{"compound": "BaCaPt2N2", "space_group": "P-4m2", "method": "DFT (r2SCAN)", "conventional cell volume [Å³]": 112.9, "number of formula units Z": 1}
{"compound": "Cs2IrTlH6", "space_group": "Fm-3m", "method": "hybrid DFT (HSE06)", "conventional cell volume [Å³]": 686.0, "number of atoms in the cell": 40}
{"compound": "Ca2PtZn3", "space_group": "P63/mmc", "method": "DFT (r2SCAN)", "conventional cell volume (Z = 2) [Å³]": 226.1, "volume per atom [Å³]": 18.84}
{"compound": "Zn2TiTe4", "space_group": "I-42m", "method": "PET-OMAD-S (machine-learned potential)", "conventional cell volume [Å³]": 418.2, "number of formula units Z": 2}
{"compound": "V4Mo3Rh", "space_group": "P4/mmm", "method": "PET-OMat-S (machine-learned potential)", "conventional cell volume (8 atoms) [Å³]": 114.8, "volume per atom [Å³]": 14.35}
{"compound": "MgZn2Se3", "space_group": "I-4m2", "method": "DFT (r2SCAN)", "conventional cell volume [Å³]": 286.2, "number of formula units Z": 2}
{"compound": "TaNi6Cd", "space_group": "P4/mmm", "method": "DFT (LDA)", "conventional cell volume (Z = 1) [Å³]": 94.19}
{"compound": "Y3MnAl3Si2", "space_group": "P-62m", "method": "DFT (r2SCAN)", "remark": "not the ground state; doubtful", "conventional cell volume (Z = 1) [Å³]": 173.9}
{"compound": "KNaCdSnS4", "space_group": "I-4", "method": "DFT (r2SCAN)", "conventional cell volume (16 atoms) [Å³]": 428.4, "volume per atom [Å³]": 26.77}
{"compound": "Ba8Mg2Au", "space_group": "C2/m", "method": "DFT (r2SCAN)", "conventional cell volume (Z = 2) [Å³]": 1065}
{"compound": "SrIn6Sn4", "space_group": "P-6m2", "method": "DFT (r2SCAN)", "conventional cell volume [Å³]": 320.4, "number of atoms in the cell": 11}
{"compound": "Ru3As2", "space_group": "P-1", "method": "r2SCAN+rVV10", "conventional cell volume (75 atoms) [Å³]": 1168}
{"compound": "Hf4MnGa", "space_group": "P4/mcc", "method": "DFT-PBEsol", "conventional cell volume [Å³]": 222.4, "number of formula units Z": 2, "volume per atom [Å³]": 18.53}
{"compound": "monoclinic TlGaS2", "method": "HSEsol", "conventional cell volume (Z = 16) [Å³]": 1569}
{"compound": "ScNi5", "space_group": "Cmmm", "method": "DFT-PBEsol", "conventional cell volume (12 atoms) [Å³]": 139.0}
{"compound": "SnSi9", "space_group": "Imm2", "method": "DFT (r2SCAN)", "conventional cell volume [Å³]": 426.7, "number of formula units Z": 2}
{"compound": "HfCuGa", "space_group": "P-6m2", "method": "r2SCAN-L", "conventional cell volume (6 atoms) [Å³]": 96.71, "volume per atom [Å³]": 16.12}
{"compound": "Lu3S4", "space_group": "I4/mmm", "method": "DFT (r2SCAN)", "conventional cell volume (Z = 2) [Å³]": 305.3, "volume per atom [Å³]": 21.81}
{"compound": "WGa2B2", "space_group": "Imm2", "method": "DFT-PBE", "conventional cell volume (Z = 2) [Å³]": 128.6}
{"compound": "Cs2TiBr4Cl2", "space_group": "I4/mmm", "method": "r2SCAN+rVV10", "conventional cell volume [Å³]": 575.4, "number of atoms in the cell": 18}
{"compound": "1T-TiSe2", "space_group": "P-3m1", "method": "PBE+D3(BJ)", "conventional cell volume (Z = 1) [Å³]": 61.56}
{"compound": "K3Fe4S8", "space_group": "C2", "method": "DFT (r2SCAN)", "conventional cell volume (30 atoms) [Å³]": 786.9, "volume per atom [Å³]": 26.23}
{"compound": "Pd3Te4", "space_group": "C2/m", "method": "r2SCAN+rVV10", "conventional cell volume [Å³]": 325.4, "number of formula units Z": 2}
{"compound": "SbTeI", "space_group": "C2/m", "method": "vdW-DF3-opt2", "conventional cell volume [Å³]": 420.7, "number of atoms in the cell": 12}
{"compound": "tetragonal spinel ZnMn2O4", "method": "MACE-MPA-0 (machine-learned potential)", "conventional cell volume (Z = 4) [Å³]": 322.2}
{"compound": "LuTiO3", "space_group": "Pnma", "method": "r2SCAN+U", "conventional cell volume (Z = 4) [Å³]": 225.6, "volume per atom [Å³]": 11.28}
{"compound": "MgZrS2", "space_group": "P4/mmm", "method": "DFT-PBEsol", "conventional cell volume [Å³]": 69.52, "number of atoms in the cell": 4, "volume per atom [Å³]": 17.38}
{"compound": "Hf2ZrO", "space_group": "C2", "method": "DFT-PBEsol", "conventional cell volume (Z = 4) [Å³]": 270.6}
{"compound": "CSiO4", "space_group": "P-6m2", "method": "DFT-PBE", "conventional cell volume [Å³]": 163.0, "number of formula units Z": 2}
{"compound": "HfPdGe", "space_group": "F-43m", "method": "MS2", "conventional cell volume [Å³]": 223.2, "number of formula units Z": 4}
{"compound": "NbTaV", "space_group": "Imma", "method": "r2SCAN-L", "conventional cell volume (Z = 4) [Å³]": 205.2}
{"compound": "KCuF6", "space_group": "R-3", "method": "DFT (r2SCAN)", "remark": "doubtful: two programs disagree under PBEsol", "conventional cell volume (hexagonal axes) [Å³]": 321.7, "number of atoms in the cell": 24}